Simulation summary

AuCu5 (No. 38)
functional: r2SCAN meta-GGA
g(E_F): 0.30 per eV per atom

amorphous C60H40 at 2.391 g/cm³
functional: r2SCAN+rVV10
remark: a learned potential made the glass; the glass is under strong stress; this method failed its lab check; its conductivities tend to be low
vibrational thermal conductivity at 600 K in the Allen–Feldman model: 2.23 W/m·K

Sc6Se5 (No. 12), (110) surface, t_film = 10.8 Å
functional: r2SCAN+rVV10
work function Φ: 3.05 eV

Cu2LuLa3O8 (No. 99)
functional: r2SCAN+U
magnetic moment: 0.00 μ_B/atom

orthorhombic AuSn4(010)/cubic GaP(110) interface
functional: r2SCAN+rVV10
minimum interfacial distance: 2.50 Å
interfacial dipole energy: -0.66 eV

GaBeCuSe3 (No. 8), (010) surface, outermost layer GaBeCuSe3, subsurface GaBeCuSe3
functional: r2SCAN meta-GGA
mean tensile surface stress (τ_11 + τ_22)/2: 0.5 N/m

La8As3NTe4 (No. 166)
functional: r2SCAN+rVV10
g(E_F): 0.41 per eV per atom

Hf3GeO8 (I-42m), interstitial O, in the growth that favours it most
functional: r2SCAN with HSE06 band edges
energy of defect formation with the Fermi level at the gap centre: 2.03 eV

MgCaSbI, freestanding sheet, bilayer, one layer rotated by 180°, I directly above Ca
functional: DFT-LDA
ionization energy: 5.51 eV

InZnAg2Sr (No. 44)
functional: r2SCAN meta-GGA
n(In 5p) per atom summed over filled states: 3.0
In 5p-band center vs. E_F (occupied states): -2.32 eV

La3Pt on amorphous HfO2
functional: r2SCAN with HSE06 band edges
remark: a learned potential made the glass; doubtful
hole Schottky barrier: 4.571 eV

Mg3ZnSeTe3 (No. 25)
functional: AM05
orientationally averaged effective hole mass (harmonic average): 0.698 m0

Pt6Mn5Sc (No. 65)
functional: r2SCAN meta-GGA
average Bader charge of Sc: 1.66 e
average Bader charge of Mn: 0.93 e
average Bader charge of Pt: -1.05 e

MnICl (No. 14)
functional: r2SCAN+U+rVV10
distance to the convex hull: 19 meV per atom
D_calc: 4.09 g/cc
energy of formation including the spin-orbit interaction: -1.213 eV per atom

AlNi9Hf2 (No. 123)
functional: r2SCAN meta-GGA
density of states at the Fermi level with spin-orbit coupling: 0.38 per eV per atom
E_coh (SOC): 5.20 eV per atom

AuAgTeSe3 (No. 11), hole-type charge carriers
functional: r2SCAN with spin–orbit coupling
remark: The undoped crystal's own electrons and holes change the coefficient by 10 μV/K or more up to 10¹⁹ per cm³ at 300 K, up to 10²⁰ at 600 K and up to 10²⁰ at 900 K, and the second set's often at heavier doping and lower temperature too. Those values hang on the overlap, and on giving electrons and holes the same relaxation time. r2SCAN can close a real gap. HSE06 gives these bands a gap of 0.28 eV
S (900 K, doping 1e+18 cm⁻³): 6 μV/K
S (900 K, doping 1e+19 cm⁻³): 18 μV/K
S (900 K, doping 1e+20 cm⁻³): 100 μV/K
S (900 K, doping 1e+21 cm⁻³): 81 μV/K